DFT results

Within a learned potential, on a structure that the potential relaxed and DFT didn't, NbMo$_{2}$GaB$_{4}$ in Pmmm is found to have a volume by a learned potential, on a structure that it relaxed and DFT didn't of 10.32 Å³ per atom, a formation energy by a learned potential, on a structure that it relaxed and DFT didn't of -0.494 eV per atom and an energy above rivals by a learned potential, on a structure that it relaxed and DFT didn't of 49 meV per atom. Within r2SCAN, ilmenite cadmium metastannate in R$\bar{3}$ (300 K) is found to have a lattice thermal conductivity of 8.4 W/(m K), an isotopically pure lattice thermal conductivity of 8.5 W/(m K), a lattice thermal conductivity in 100 nm grains of 4.6 W/(m K), a lattice thermal diffusivity of 3.3 mm²/s, an isochoric heat capacity of 2.52 MJ/(m³ K) and a heat capacity weighted anharmonic linewidth percent of frequency of 1.7. Within r2SCAN + spin-orbit coupling, Cd$_{2}$SeS in P3m1 is found to have a undoped Seebeck coefficient (600 K) of -747 μV/K and a undoped Seebeck coefficient (900 K) of -504 μV/K. AlBAs$_{2}$ in R3m ([1$\bar{1}$00] axis strained uniaxially by -2%) was studied in PBEsol, where its lowest optical phonon at the zone centre (negative if imaginary) equals 82.67 cm⁻¹. Within r2SCAN+rVV10, ZrN(100)/MoS$_{2}$ monolayer is found to have a unrelaxed work of separation of 1.23 J/m², a spacing of 2.85 Å, a work function of the contact of 2.21 eV and a change of vacuum level on adding the sheet of 2.25 eV. FeNiSe in P-3m1 was studied in r2SCAN+rVV10 (remark: doubtful), where its volume equals 15.7 Å³/atom. monoclinic arsenic selenide (600 K) was studied in r2SCAN+rVV10, where its cubic forces at classical thermal displacements percent of harmonic equals 24, its four phonon percent of heat carrying phonons scattering equals 16 and its tunnelling percent of conductivity equals 13. Within r2SCAN, Ag$_{2}$GaAl$_{6}$ in Immm is found to have an electrons per atom (filled shells, Al 3p) of 2.2 and a band centre from the Fermi level (filled shells, Al 3p) of -4.43 eV.